| formula | space group | method | result |
|---|---|---|---|
| Ca3NSb | Pm-3m | r2SCAN+rVV10 | calculated band gap 0.69 eV |
| CuGeAs | P213 | DFT-PBE | volume 17.7 Å³/atom |